Task: estimate the DFT (r2SCAN) result for Hf3TaC4 (space group R-3m).
Answer: unscreened plasma energy of the conduction electrons 4.92 eV, lowest principal unscreened plasma frequency 4.67 eV, lowest-energy plasmon 21.96 eV, solar absorptivity of the opaque material 53 %, visible light transmittance of a 10 nm film 36 % and width of the photon-energy range with hyperbolic dispersion 0.00 eV

Q: What does DFT (r2SCAN) give for HfZrCuZn (space group F$\bar{4}$3m, cubic)?
A: The unscreened plasma energy of the conduction electrons is 3.32 eV, the lowest-energy plasmon is 14.95 eV, the solar absorptivity of the opaque material is 47 %, the visible light transmittance of a 10 nm film is 26 % and the mean ε2 over 800–2500 nm (interband only, no Drude term) is 26.

Q: What does DFT (r2SCAN) give for TiRh$_{2}$Al$_{8}$ (space group Immm, orthorhombic)?
A: The unscreened plasma energy of the conduction electrons is 3.22 eV, the lowest principal unscreened plasma frequency is 2.13 eV, the lowest-energy plasmon is 17.53 eV, the solar absorptivity of the opaque material is 47 %, the visible light transmittance of a 10 nm film is 23 % and the width of the photon-energy range with hyperbolic dispersion is 0.00 eV.

Q: What does DFT (r2SCAN) give for Ti$_{4}$NbCo$_{5}$ (space group P4/mmm, tetragonal)?
A: The unscreened plasma energy of the conduction electrons is 3.84 eV, the lowest principal unscreened plasma frequency is 2.90 eV, the lowest-energy plasmon is 15.99 eV, the solar absorptivity of the opaque material is 47 %, the visible light transmittance of a 10 nm film is 21 % and the width of the photon-energy range with hyperbolic dispersion is 0.00 eV.

Task: estimate the DFT (r2SCAN) result for Cu$_{5}$Au (space group Cmmm, orthorhombic).
Answer: unscreened plasma energy of the conduction electrons 8.15 eV, lowest principal unscreened plasma frequency 7.95 eV, Q$_{LSP}$ (−ε′/ε″) at 633 nm 1.1, solar absorptivity of the opaque material 21 %, visible light transmittance of a 10 nm film 39 % and width of the photon-energy range with hyperbolic dispersion 0.00 eV

Task: estimate the DFT (r2SCAN) result for Sc$_{4}$GeSbSe$_{2}$ (space group P2/m, monoclinic).
Answer: unscreened plasma energy of the conduction electrons 3.57 eV, lowest principal unscreened plasma frequency 3.46 eV, lowest-energy plasmon 17.18 eV, solar absorptivity of the opaque material 59 %, visible light transmittance of a 10 nm film 35 % and width of the photon-energy range with hyperbolic dispersion 0.00 eV

Task: estimate the DFT (r2SCAN) result for TiMo$_{4}$Al (space group C2/m, monoclinic).
Answer: unscreened plasma energy of the conduction electrons 4.30 eV, lowest principal unscreened plasma frequency 3.41 eV, lowest-energy plasmon 22.43 eV, solar absorptivity of the opaque material 40 %, visible light transmittance of a 10 nm film 15 % and width of the photon-energy range with hyperbolic dispersion 0.00 eV

Task: estimate the DFT (r2SCAN) result for cubic VFeSb.
Answer: unscreened plasma energy of the conduction electrons 1.58 eV, lowest-energy plasmon 18.03 eV, solar absorptivity of the opaque material 52 %, visible light transmittance of a 10 nm film 24 % and mean ε2 over 800–2500 nm (interband only, no Drude term) 26

Q: What does DFT (r2SCAN) give for Sc$_{6}$MgIn$_{5}$ (space group Immm, orthorhombic)?
A: The unscreened plasma energy of the conduction electrons is 2.83 eV, the lowest principal unscreened plasma frequency is 2.73 eV, the lowest-energy plasmon is 12.60 eV, the Q$_{LSP}$ (−ε′/ε″) at 633 nm is 0.09, the solar absorptivity of the opaque material is 44 % and the visible light transmittance of a 10 nm film is 24 %.

Q: What does DFT (r2SCAN) give for Ca3Ge2Si2 (space group Immm)?
A: The unscreened plasma energy of the conduction electrons is 3.64 eV, the lowest principal unscreened plasma frequency is 2.99 eV, the lowest-energy plasmon is 13.74 eV, the solar absorptivity of the opaque material is 56 %, the visible light transmittance of a 10 nm film is 51 % and the width of the photon-energy range with hyperbolic dispersion is 0.00 eV.

Task: estimate the DFT (r2SCAN) result for Ti$_{2}$Pd$_{2}$Cu$_{2}$GaAl (space group P$\bar{4}$m2, tetragonal).
Answer: unscreened plasma energy of the conduction electrons 3.22 eV, lowest-energy plasmon 14.62 eV, solar absorptivity of the opaque material 49 %, visible light transmittance of a 10 nm film 33 %, width of the photon-energy range with hyperbolic dispersion 0.00 eV and mean ε2 over 800–2500 nm (interband only, no Drude term) 32

Q: What does r2SCAN+rVV10 give for Sr$_{3}$La$_{3}$YTe$_{8}$ (space group R$\bar{3}$m, rhombohedral)?
A: The unscreened plasma energy of the conduction electrons is 2.65 eV, the lowest principal unscreened plasma frequency is 2.57 eV, the lowest-energy plasmon is 1.05 eV, the optical transparency window width ΔE above the plasmon is 0.28 eV, the solar absorptivity of the opaque material is 75 % and the visible light transmittance of a 10 nm film is 86 %.

Q: What does DFT (r2SCAN) give for Ru2CeSi2 (space group No. 139)?
A: The unscreened plasma energy of the conduction electrons is 3.29 eV, the lowest principal unscreened plasma frequency is 2.70 eV, the lowest-energy plasmon is 16.50 eV, the solar absorptivity of the opaque material is 47 %, the visible light transmittance of a 10 nm film is 24 % and the width of the photon-energy range with hyperbolic dispersion is 0.00 eV.

Q: What does DFT (r2SCAN) give for HfRhSn (space group P$\bar{6}$2c, hexagonal)?
A: The unscreened plasma energy of the conduction electrons is 1.89 eV, the lowest principal unscreened plasma frequency is 1.06 eV, the lowest-energy plasmon is 16.52 eV, the solar absorptivity of the opaque material is 48 %, the visible light transmittance of a 10 nm film is 19 % and the width of the photon-energy range with hyperbolic dispersion is 0.00 eV.

Task: estimate the DFT (r2SCAN) result for La4Pd12Sn (space group Im-3m).
Answer: unscreened plasma energy of the conduction electrons 3.08 eV, lowest-energy plasmon 10.16 eV, solar absorptivity of the opaque material 49 %, visible light transmittance of a 10 nm film 25 % and mean ε2 over 800–2500 nm (interband only, no Drude term) 26

Q: What does DFT (r2SCAN) give for V$_{5}$MoSb$_{2}$ (space group P$\bar{4}$m2, tetragonal)?
A: The unscreened plasma energy of the conduction electrons is 2.90 eV, the lowest principal unscreened plasma frequency is 2.81 eV, the lowest-energy plasmon is 20.62 eV, the Q$_{LSP}$ (−ε′/ε″) at 633 nm is 0.02, the solar absorptivity of the opaque material is 38 % and the visible light transmittance of a 10 nm film is 13 %.

Task: estimate the DFT (r2SCAN) result for Y2InGa2 (space group P4/mbm).
Answer: unscreened plasma energy of the conduction electrons 3.41 eV, lowest-energy plasmon 13.48 eV, solar absorptivity of the opaque material 45 %, visible light transmittance of a 10 nm film 23 %, width of the photon-energy range with hyperbolic dispersion 0.00 eV and mean ε2 over 800–2500 nm (interband only, no Drude term) 29

Task: estimate the DFT (r2SCAN) result for YNi$_{2}$Al$_{5}$ (space group Immm, orthorhombic).
Answer: unscreened plasma energy of the conduction electrons 5.09 eV, lowest principal unscreened plasma frequency 4.92 eV, lowest-energy plasmon 15.64 eV, solar absorptivity of the opaque material 41 %, visible light transmittance of a 10 nm film 16 % and width of the photon-energy range with hyperbolic dispersion 0.00 eV

Task: estimate the DFT (r2SCAN) result for TiRhPt (space group P63/mmc).
Answer: unscreened plasma energy of the conduction electrons 3.59 eV, lowest principal unscreened plasma frequency 3.18 eV, lowest-energy plasmon 9.22 eV, solar absorptivity of the opaque material 42 %, visible light transmittance of a 10 nm film 12 % and width of the photon-energy range with hyperbolic dispersion 0.00 eV

Task: estimate the DFT (r2SCAN) result for Zr$_{4}$SiC$_{2}$Sb (space group P$\bar{6}$m2, hexagonal).
Answer: unscreened plasma energy of the conduction electrons 4.55 eV, lowest principal unscreened plasma frequency 3.30 eV, lowest-energy plasmon 18.38 eV, solar absorptivity of the opaque material 44 %, visible light transmittance of a 10 nm film 28 % and width of the photon-energy range with hyperbolic dispersion 0.00 eV

Task: estimate the DFT (r2SCAN) result for SrCa$_{2}$Pd$_{2}$ (space group C2/c, monoclinic).
Answer: unscreened plasma energy of the conduction electrons 2.82 eV, lowest principal unscreened plasma frequency 2.37 eV, lowest-energy plasmon 9.13 eV, Q$_{LSP}$ (−ε′/ε″) at 633 nm 0.75, solar absorptivity of the opaque material 41 % and visible light transmittance of a 10 nm film 51 %

Q: What does DFT (r2SCAN) give for LaScNi$_{2}$ (space group Amm2, orthorhombic)?
A: The unscreened plasma energy of the conduction electrons is 3.75 eV, the lowest principal unscreened plasma frequency is 2.81 eV, the lowest-energy plasmon is 12.04 eV, the solar absorptivity of the opaque material is 42 %, the visible light transmittance of a 10 nm film is 22 % and the width of the photon-energy range with hyperbolic dispersion is 0.00 eV.

Q: What does DFT (r2SCAN) give for Ba$_{2}$Au$_{6}$GaAl (space group C2/m, monoclinic)?
A: The unscreened plasma energy of the conduction electrons is 3.84 eV, the lowest principal unscreened plasma frequency is 3.59 eV, the lowest-energy plasmon is 19.65 eV, the Q$_{LSP}$ (−ε′/ε″) at 633 nm is 0.46, the solar absorptivity of the opaque material is 38 % and the visible light transmittance of a 10 nm film is 34 %.

Task: estimate the DFT (r2SCAN) result for RuPt (space group P4/nmm).
Answer: unscreened plasma energy of the conduction electrons 7.59 eV, lowest principal unscreened plasma frequency 5.80 eV, Q$_{LSP}$ (−ε′/ε″) at 633 nm 0.98, solar absorptivity of the opaque material 20 %, visible light transmittance of a 10 nm film 10 % and width of the photon-energy range with hyperbolic dispersion 0.00 eV